First-principles data

- MnPd2Ag (space group #139): r2SCAN total spin moment per formula unit 0.00 μB
- titanium(III) oxyfluoride (space group #59): rev-vdW-DF2 total spin moment per formula unit 0.00 μB
- BaCoNiP2 (space group #119): LAK (remark: other calculations of this phase find no net moment) total spin moment per formula unit 1.79 μB
- Y2MgZn2 (space group #127): r2SCAN total spin moment per formula unit 0.00 μB
- CuMnS2 (space group #166): PBEsol total spin moment per formula unit 0.00 μB
- Mn2Ga (space group #139): PBEsol (remark: the magnetic order is undecided) total spin moment per formula unit 0.00 μB
- CuMnCl4 (space group I-4): r2SCAN total spin moment per formula unit 4.00 μB
- Y8OsSi7O28 (space group #8): r²SCAN0 total spin moment per formula unit 0.00 μB
- thallium triiodide (space group #62): r²SCAN+rVV10 total spin moment per formula unit 0.00 μB
- C4H2S4 (space group P1): r²SCAN+D4 total spin moment per formula unit 0.00 μB
- PbPo6Te2 (space group #148): r2SCAN total spin moment per formula unit 0.00 μB
- FeCo4Al3 (space group #166): r2SCAN total spin moment per formula unit 5.4 μB